Computed values

Q: What does DFT (r2SCAN) give for MoRh$_5$V$_4$ in P4/mmm, no. 123?
A: The mean atoms-in-molecules (AIM) basin volume for V is 9.8 Å^3, the mean atoms-in-molecules (AIM) basin volume for Mo is 13.6 Å^3 and the mean atoms-in-molecules (AIM) basin volume for Rh is 16.9 Å^3.

Q: What does DFT (r2SCAN) give for La2HfIr4Ge3 in P-4m2?
A: The mean atoms-in-molecules (AIM) basin volume for La is 20.4 Å^3, the mean atoms-in-molecules (AIM) basin volume for Hf is 14.1 Å^3, the mean atoms-in-molecules (AIM) basin volume for Ir is 22.9 Å^3 and the mean atoms-in-molecules (AIM) basin volume for Ge is 15.6 Å^3.

Q: What does DFT (r2SCAN) give for CGaMoTi in P-6m2, no. 187?
A: The mean atoms-in-molecules (AIM) basin volume for Ti is 9.5 Å^3, the mean atoms-in-molecules (AIM) basin volume for Mo is 13.9 Å^3, the mean atoms-in-molecules (AIM) basin volume for Ga is 18.9 Å^3 and the mean atoms-in-molecules (AIM) basin volume for C is 10.8 Å^3.

Task: estimate the r2SCAN+rVV10 result for LaMgTe$_2$ in Amm2, no. 38.
Answer: mean atoms-in-molecules (AIM) basin volume for La 24.0 Å^3, mean atoms-in-molecules (AIM) basin volume for Mg 10.6 Å^3 and mean atoms-in-molecules (AIM) basin volume for Te 43.6 Å^3

Task: estimate the DFT (r2SCAN) result for AgIn$_2$Mg$_3$ in P4/mmm, no. 123.
Answer: mean atoms-in-molecules (AIM) basin volume for Mg 7.2 Å^3, mean atoms-in-molecules (AIM) basin volume for Ag 32.4 Å^3 and mean atoms-in-molecules (AIM) basin volume for In 36.4 Å^3

Task: estimate the DFT (r2SCAN) result for CoMgY$_3$ in P-1, no. 2.
Answer: mean atoms-in-molecules (AIM) basin volume for Y 22.6 Å^3, mean atoms-in-molecules (AIM) basin volume for Mg 35.4 Å^3 and mean atoms-in-molecules (AIM) basin volume for Co 29.7 Å^3

Task: estimate the DFT (r2SCAN) result for La$_2$O$_7$Rh$_2$ in Fd-3m, no. 227.
Answer: mean atoms-in-molecules (AIM) basin volume for La 17.4 Å^3, mean atoms-in-molecules (AIM) basin volume for Rh 11.5 Å^3 and mean atoms-in-molecules (AIM) basin volume for O 12.2 Å^3

Task: estimate the DFT (r2SCAN) result for Ca$_2$CrGe$_3$Pt$_4$ in P-4m2, no. 115.
Answer: mean atoms-in-molecules (AIM) basin volume for Ca 13.3 Å^3, mean atoms-in-molecules (AIM) basin volume for Cr 12.5 Å^3, mean atoms-in-molecules (AIM) basin volume for Pt 24.2 Å^3 and mean atoms-in-molecules (AIM) basin volume for Ge 16.5 Å^3

Q: What does DFT (r2SCAN) give for B$_6$Ni$_{21}$Ti$_2$ in Fm-3m, no. 225?
A: The mean atoms-in-molecules (AIM) basin volume for Ti is 9.3 Å^3, the mean atoms-in-molecules (AIM) basin volume for Ni is 10.4 Å^3 and the mean atoms-in-molecules (AIM) basin volume for B is 7.1 Å^3.

Task: estimate the r2SCAN+rVV10 result for AsGeLa$_4$S$_2$ in P2/m, no. 10.
Answer: mean atoms-in-molecules (AIM) basin volume for La 23.1 Å^3, mean atoms-in-molecules (AIM) basin volume for Ge 35.1 Å^3, mean atoms-in-molecules (AIM) basin volume for As 34.4 Å^3 and mean atoms-in-molecules (AIM) basin volume for S 30.2 Å^3

Q: What does DFT (r2SCAN) give for Cu2C5NH4SBr in Pc?
A: The mean atoms-in-molecules (AIM) basin volume for N is 13.6 Å^3, the mean atoms-in-molecules (AIM) basin volume for H is 6.6 Å^3, the mean atoms-in-molecules (AIM) basin volume for Cu is 15.7 Å^3, the mean atoms-in-molecules (AIM) basin volume for C is 10.8 Å^3, the mean atoms-in-molecules (AIM) basin volume for S is 20.9 Å^3 and the mean atoms-in-molecules (AIM) basin volume for Br is 33.7 Å^3.

Task: estimate the DFT (r2SCAN) result for RhSn$_8$Sr$_2$ in P4/mmm, no. 123.
Answer: mean atoms-in-molecules (AIM) basin volume for Sr 18.5 Å^3, mean atoms-in-molecules (AIM) basin volume for Rh 21.1 Å^3 and mean atoms-in-molecules (AIM) basin volume for Sn 28.9 Å^3